At the PET-OMAD-S (machine-learned potential) level, L10 PdAg shows a unit cell volume of 30.99 Å³ and a number of formula units Z of 1.
According to PET-MAD-S 1.6 (machine-learned potential), M'-TaYO4 (P2/c) has a unit cell volume of 147.0 Å³ and a number of atoms in the cell of 12.
According to LDA, ordered Cs0.2K0.6Na0.2H (Cm) has a unit-cell volume (20 atoms) of 405.9 Å³ and a volume per atom of 20.29 Å³.
According to revPBE+D3, cubic Laves phase Al2Gd has a volume of the conventional unit cell (Z = 8) of 467.0 Å³.
According to MACE-MPA-0+D3(BJ) (machine-learned potential), SrO2 (Immm) has a volume of the conventional unit cell of 92.22 Å³ and a number of atoms in the cell of 6.
According to LDA, ordered Cd0.8Hg0.2Se0.2Te0.8 (Cm) has a volume of the unit cell of 646.6 Å³ and a number of atoms in the cell of 20.
According to rVV10, MgV2O2F8 (C2/m) has a unit cell volume (Z = 2) of 371.4 Å³.
At the SevenNet-0 (machine-learned potential) level, CuCs5O2Te (P4/mmm) shows a volume of the conventional unit cell (Z = 1) of 344.7 Å³.
According to PBEsol, K2Rh2SeS3 (Cm) has a unit cell volume of 326.7 Å³ and a number of atoms in the cell of 16.
At the LDA level, zinc-blende CdS shows a volume of the unit cell (Z = 4) of 190.8 Å³ and a volume per atom of 23.85 Å³.
According to MACE-MPA-0 (machine-learned potential), Ni2Pt2Co2FeMn (P4/mmm) has a volume of the unit cell of 204.4 Å³, a number of formula units Z of 2 and a volume per atom of 12.78 Å³.
At the r2SCAN+rVV10 level, delafossite PdCoO2 (R-3m) shows a cell volume V (hexagonal axes, 12 atoms) of 121.5 Å³.
At the PBEsol level, Al6Ni5Pt (Cmmm) shows a unit cell volume of 292.5 Å³ and a number of formula units Z of 2.
At the MACE-MPA-0 (machine-learned potential) level, In2BiSe (R-3m) shows a cell volume (hexagonal axes, Z = 3) of 341.8 Å³.
According to r2SCAN, SnV2 (I4/mmm) has a cell volume V of 208.6 Å³ and a number of atoms in the cell of 12.
According to r2SCAN, PdSbO4 (Cmmm) has a cell volume of 139.1 Å³, a number of formula units Z of 2 and a volume per atom of 11.59 Å³.
According to PET-OMat-S (machine-learned potential), HfMg (P-6m2) has a volume of the conventional unit cell (Z = 1) of 44.09 Å³.
At the HSE06 level, B2 AlRh shows a unit cell volume of 26.17 Å³, a number of atoms in the cell of 2 and a volume per atom of 13.08 Å³.
At the SevenNet-l3i5 (machine-learned potential) level, Pt8Ag (I4/mmm) shows a volume of the conventional unit cell (18 atoms) of 287.1 Å³.
At the SCAN level, In2RhMg6 (P-62m) shows a volume of the conventional unit cell of 182.4 Å³, a number of atoms in the cell of 9 and a volume per atom of 20.27 Å³.
According to r2SCAN, Al2ScYO6 (P-3m1) has a unit cell volume (Z = 1) of 110.5 Å³.
At the PBEsol level, Fe3CoNi (P4mm) shows a unit cell volume of 107.4 Å³, a number of atoms in the cell of 10 and a volume per atom of 10.74 Å³.
At the r2SCAN level, Al6CuLa2Si4 (R-3m) shows a unit cell volume (hexagonal axes) of 792.5 Å³ and a number of formula units Z of 3.
At the PBEsol+D3 level, ordered Rb0.5Li0.5I (Cmcm) shows a volume of the conventional unit cell of 597.6 Å³, a number of atoms in the cell of 16 and a volume per atom of 37.35 Å³.
At the rigid-ion Morse (force field) level, TiSrBaO4 (I4mm) shows a unit cell volume of 204.5 Å³ and a number of atoms in the cell of 14.
At the r2SCAN+U+rVV10 level, pyrophanite (TiMnO3) shows a unit-cell volume (hexagonal axes, 30 atoms) of 324.6 Å³.
At the PBEsol level, Cs3PS4 (I-43m) shows a cell volume (16 atoms) of 552.0 Å³.
At the r2SCAN level, Ir2Mo5Ti (P-4m2) shows a unit-cell volume of 122.5 Å³ and a number of atoms in the cell of 8.
At the PBEsol level, Y2ZrN3 (I4/mmm) shows a volume of the unit cell (12 atoms) of 159.9 Å³.
At the WC level, AlTi (P4/nmm) shows a unit cell volume of 64.59 Å³ and a number of atoms in the cell of 4.
At the r2SCAN level, Sc14Pb2N10S3 (P-6m2) shows a unit-cell volume (Z = 1) of 426.9 Å³.
At the PBEsol level, ordered Rb0.5K0.5LiSe (P4mm) shows a conventional cell volume of 148.7 Å³ and a number of atoms in the cell of 6.